First-principles data

When CuAgC (#147) is calculated with r²SCAN, the unit cell volume (72 atoms) is 930.2 Å³.
When Ti2MnGa2 (P4/mbm) is calculated with r²SCAN, the unit cell volume is 158.2 Å³ and the number of formula units Z is 2.
When SnGe3O7 (#5) is calculated with GGA-PBEsol, the unit cell volume is 264.5 Å³ and the number of atoms in the cell is 22.
When NaAuC2N2 (R-3) is calculated with r2SCAN+D4, the unit cell volume (hexagonal axes, Z = 9) is 907.5 Å³.
We ran r²SCAN on Yb2SnF6 (#166) and found that its unit cell volume (hexagonal axes, Z = 3) is 464.1 Å³ and its volume per atom is 17.19 Å³.
We ran GGA-PBEsol on RbCdCl3 (P63mc) and found that its unit cell volume is 282.8 Å³ and its number of formula units Z is 2.
We ran r²SCAN on ZrSiO4 (P2) and found that its unit cell volume (18 atoms) is 280.0 Å³ and its volume per atom is 15.55 Å³.
When CsLiTeBrCl5 (#1) is calculated with PET-OMAD-S (machine-learned potential), the unit cell volume (9 atoms) is 297.6 Å³.
We ran GGA-PBEsol on fcc elemental rhodium and found that its unit cell volume is 53.97 Å³ and its number of atoms in the cell is 4.
We ran GGA-PBEsol on NaCd2AlTe4 (#121) and found that its unit cell volume (16 atoms) is 544.7 Å³.
When In3GaAl2Sb6 (#156) is calculated with GGA-PBEsol, the unit cell volume (Z = 1) is 378.6 Å³ and the volume per atom is 31.55 Å³.
We ran r²SCAN on Ca5Ni3 (#12) and found that its unit cell volume is 849.0 Å³ and its number of atoms in the cell is 32.